VNi2Al3 (P4/mmm) | SG4 | unit-cell volume: 74.99 Å³ | number of atoms in the cell: 6
CdPb4S3Se2 (R3m) | DFT-r2SCAN | conventional cell volume (hexagonal axes): 791.0 Å³ | number of formula units Z: 3